Simulation summary

compound; space group; theory; remark; net moment [μB/formula unit]
scandium titanium silicide ScTi2Si6; Cmcm; DFT (r2SCAN); -; 0.00
CaLaMgTaO6; R3; DFT (r2SCAN); -; 0.00
molybdenum manganese oxide MoMn3O8; P2/m; DFT (PBE); another spin order may be lower; 3.30
Y3Mn2Ga9; Immm; DFT (r2SCAN); -; 0.00
TaS3 (tantalum trisulfide); C2/m; r2SCAN+D4; -; 0.00
Li2FeSiO4; Pmn21; r2SCAN+U; -; 0.00
calcium lead oxide CaPb4O5; I4/m; DFT (r2SCAN); -; 0.00
cesium strontium neptunium oxide CsSr2NpO5; Immm; DFT (r2SCAN); -; 0.00